Simulation summary

We ran DFT (r2SCAN) on TaCo₃ in P6₃/mmc and found that its volume of the unit cell (8 atoms) is 93.22 Å³.

We ran rVV10 on HfZrSe₂Te₂ in P6̄m2 and found that its cell volume V is 171.9 Å³ and its number of formula units Z is 1.